F<sub>8</sub>Sn<sub>2</sub>TlV (No. 2) / r2SCAN+U / energy above hull (E<sub>hull</sub>): 46 meV per atom / D<sub>calc</sub>: 5.45 g/cm³ / formation enthalpy with spin-orbit coupling: -2.557 eV per atom
Pd2GeSb (Pmc21) / DFT (r2SCAN) / antimony 5s occupation number per atom: 1.6 / normalized first moment of the occupied Sb 5s projected density of states about E<sub>F</sub>: -9.94 eV / antimony 5p occupation number per atom: 3.2 / normalized first moment of the occupied Sb 5p projected density of states about E<sub>F</sub>: -4.08 eV
LiSr3SbO6 (R-3c) / DFT (r2SCAN) / volume: 14.1 Å³ per atom
AsCdK (No. 129) / r2SCAN+rVV10 / volume: 26.9 Å³ per atom
TaTe<sub>3</sub> (No. 11), 2D sheet, 1 layer / optB86b-vdW / calculated band gap: 0.00 eV
Bi<sub>2</sub>CaO<sub>4</sub> (No. 12), H in an interstitial position (H<sub>i</sub>) / r2SCAN with HSE06 band edges (remark: further charges may be stable) / number of unpaired electrons in the +1 charge state: 0.00 / number of unpaired electrons in the 0 charge state: 1
CsInTe<sub>3</sub>Yb (No. 63) / r2SCAN+rVV10 / net μ<sub>spin</sub> (SOC): 0.10 μB per formula unit
Na2MgMnO4 (P2/m) / r2SCAN+U / E<sub>form</sub>: -2.21 eV per atom
GeN<sub>3</sub>Ti<sub>4</sub> (No. 194) / DFT (r2SCAN) / highest phonon energy ħω_max: 74 meV
O<sub>2</sub>Sb<sub>2</sub>Se<sub>3</sub>Sr<sub>2</sub> (No. 12), N incorporated on the Se sublattice (N<sub>Se</sub>), site 4i at 0.37 0 0.3 / hybrid DFT (HSE06) (remark: By its imaginary polar vibration the perfect crystal would distort at 0 K, and these numbers are for the undistorted form) / (0/−) thermodynamic transition level above the valence band edge: 0.00 eV / (0/−) thermodynamic transition level below the conduction band edge: 1.16 eV
AlPSi (No. 156), -1.5% biaxial strain in the (0001) plane / B3LYP / calculated band gap: 2.34 eV
In<sub>4</sub>MgPt<sub>2</sub> (No. 166) / DFT (r2SCAN) / E<sub>form</sub>: -0.52 eV per atom
MoTa<sub>5</sub> (No. 65) / r2SCAN+SOC / volume: 17.6 Å³ per atom
GeSc<sub>4</sub>Se<sub>3</sub> (No. 65) / DFT (r2SCAN) / ε<sub>1</sub> at 633 nm: 6.1 / imaginary part of the relative permittivity at 633 nm: 8.1
Ni<sub>4</sub>O<sub>5</sub>Zn (No. 12) / r2SCAN+U / spacing between the uppermost valence band and the next one of like spin: 0.11 eV
Cs<sub>3</sub>SmTb<sub>2</sub>Te<sub>6</sub> (No. 12) / r2SCAN+rVV10 shifted to the HSE06 gap / long-wavelength limit of the optical refractive index n<sub>∞</sub>: 2.48 / electronic dielectric constant: 6.14 / real refractive index (589 nm): 2.78 / birefringence Δn at long wavelengths: 0.119 / optical anisotropy Δn (589 nm): 0.227 / threshold energy for direct absorption of 1 per micrometer: 2.73 eV